{"formula": "Sc2MoGe2", "sg": "P4/mbm, no. 127", "xc": "r²SCAN", "volume of the conventional unit cell [Å³]": 180.1, "number of atoms in the cell": 10}